Calculations on BaPdRuSi2 in I-4m2, No. 119 with DFT (LDA) yield a volume of 20 Å³/atom.

With r2SCAN+rVV10 with HSE06 band edges, we obtain for S vacancy in C20H10BF2N3S4 in P-1 (site 2i at 0.32 0.04 0.89, in equilibrium with the phases into which the crystal would decompose) (remark: further charges may be stable) a formation energy with Fermi level at valence band top (charge +2) of 4.36 eV and a formation energy with Fermi level at valence band top (charge 0) of 3.50 eV.

Calculations on GaMg2 in P63/mmc, No. 194 with r2SCAN+D4 yield a density of states within about 0.2 eV of the Fermi level of 0.350 states/eV per atom.

Calculations on ClCr2IS2 in Pmm2, No. 25 with r2SCAN+rVV10 shifted to the HSE06 gap yield a calculated onset above band gap of 0.07 eV, an onset of direct absorption at 10 per μm of 1.71 eV, a direct absorption at 589 nm of 13 per μm and an efficiency of an ideal solar cell 0.5 μm thick by direct absorption of 30.4 %.